Computed values

* Ag2ZnGaS4 (I-4): DFT-r2SCAN (remark: metallic, and in good metals electrons carry most of the heat) bulk-to-shear modulus ratio 3.79, longitudinal sound velocity 4.46 km s⁻¹, transverse acoustic velocity 1.97 km s⁻¹, average sound speed v_avg 2.23 km s⁻¹, Debye characteristic temperature 239 K, minimum lattice thermal conductivity 0.61 W/m-K
* K(NH3)2NH2 (C222_1), electrons: r²SCAN + spin-orbit coupling largest ratio of power factor to scattering time at 300 K 2.9 ×10¹⁰ W/(m K² s), largest ratio of power factor to scattering time at 600 K 7.9 ×10¹⁰ W/(m K² s), largest ratio of power factor to scattering time at 900 K 14 ×10¹⁰ W/(m K² s)
* Pd5Zn2 (C2/c): DFT-r2SCAN C_abs/V of a small sphere in water (400–700 nm) 18 μm²/μm³, C_abs/V of a small sphere in water (700–1350 nm) 4.2 μm²/μm³
* ordered Cs0.5Rb0.25K0.25Br (P2/m): DFT-HSE06 computed min. direct gap 5.52 eV, computed E_gap with SO coupling 5.35 eV, computed lowest direct energy gap with spin–orbit effects 5.35 eV
* V3W2Mo3 (Immm): DFT-r2SCAN C_abs/V of a small sphere in water (400–700 nm) 10 μm²/μm³, C_abs/V of a small sphere in water (700–1350 nm) 3.8 μm²/μm³
* ZrAl2 (P6/mmm), -4.5% uniaxial deformation along [1-100], cell otherwise fixed: HSEsol N(E) within ~0.2 eV of EF 0.277 states/eV per atom, Fermi-surface average of vF 8.414 10⁵ m/s, strain energy 28.63 meV/atom, applied uniaxial stress (σ > 0 for tension) -12.39 GPa
* HfPtZn (Cmcm): SevenNet-l3i5 (machine-learned potential) lowest zone-centre optic mode frequency (negative when imaginary) 50.22 cm-1
* WGeO4 (Pnna), biaxially strained by +1% in the (001) plane: DFT-r2SCAN strain energy 1.281 meV/atom, direction-averaged in-plane stress σip (positive for tension) 1.850 GPa